Computed values

Formula, Symmetry, Case, experiment, Theory, Remark, Result
CsBr2Cl, Pnma, -, -, HSE06, -, theoretical least direct gap 3.57 eV
Li2ZnSiSe4, Pc, -, -, QSGW, -, least direct gap by QSGW 5.05 eV
YMnFe4S4, P2/m, "double counting: fixed, kelvin: 600", -, "PBEsol+DMFT at 600 K with a fixed double counting, paramagnetic", -, paramagnet's gap by DMFT 0.0 eV; paramagnet's largest lasting local moment along one axis by DMFT 4.0 μB; largest instantaneous local moment along one axis by DMFT 4.08 μB
calcium dihydroxide, Fdd2, -, "Ca(OH)2 (P-3m1): density = 2.3 g/cm³ (298 K), cohesive energy = 2097.9 kJ/mol (298 K, standard enthalpy of atomisation)", r2SCAN+rVV10, -, density 2.42 g/cm³; energy above competing phases 56 meV/atom; cohesive energy 4.51 eV/atom
InMgBi, P4/nmm, -, -, SevenNet-0 (machine-learned potential), -, formation energy -0.10 eV/atom
RhPtSb, Pnma, -, -, PBEsol, -, density 13.84 g/cm³; states at Fermi level 0.30 per eV per atom
CN, Pnnm, -, -, r2SCAN, -, density 3.51 g/cm³; energy above competing phases 404 meV/atom; cohesive energy 5.81 eV/atom
PdNiSn2, P-3m1, -, -, LDA, doubtful: it includes the strain energy of another functional's geometry, formation energy -0.35 eV/atom
Zn2TeS, P-4m2, -, -, PET-OMAD-S (machine-learned potential), -, transverse speed of sound in a polycrystal 2.374 km/s; elastic Debye temperature 275.8 K
TiCrS4, P2/m, "isolated sheet, thickness of 2 layers", -, rev-vdW-DF2, -, cleavage energy 0.42 J/m2
LiMg2Au, Fm-3m, -, -, PBEsol, -, magnetic moment 0.00 μB/atom
BaLaBr5, P21/m, -, -, r2SCAN+rVV10, -, volume 35.7 Å³/atom